When Au₂O₄Sr₃ in #14 is calculated with r2SCAN, the mass per unit volume is 7.26 g cm⁻³, the ΔE vs. competing phases is 37 meV atom⁻¹ and the E_coh per atom is 4.69 eV per atom.
When InN₂Pa in #160 is calculated with r2SCAN, the mass per unit volume is 7.92 g cm⁻³, the ΔE vs. competing phases is 288 meV atom⁻¹ and the E_coh per atom is 5.58 eV per atom.